DFT results

## AgF₂H [R-3m]
revTPSS results
unit cell volume (hexagonal axes, 12 atoms): 170.0 Å³